First-principles data

crystal, symmetry, functional, remark, result
LuTaO4, P4/nbm, r²SCANh, -, magnetic moment 0.00 μB per formula unit
trigonal Cl6PuTl2, #164, HLE17, another spin order may be lower, net magnetic moment per formula unit 4.00 μB
D024 Pt3Zr, #194, r2SCAN, -, total magnetic moment per formula unit 0.00 μB
SrLa3Cu4O12, Im-3, r2SCAN, -, magnetic moment 0.00 μB per formula unit
Li6Bi8O22(O2), P-1, r²SCAN+rVV10, -, net magnetic moment 0.00 μB per formula unit
triclinic Cl5Ga2TeTl, #2, HSEsol, -, net moment per formula unit 0.00 μB
Sc2PTe, R-3m, r²SCAN+rVV10, -, total magnetic moment per formula unit 0.00 μB
orthorhombic AuNa4NiO5, #63, r2SCAN, -, total spin moment per formula unit 0.00 μB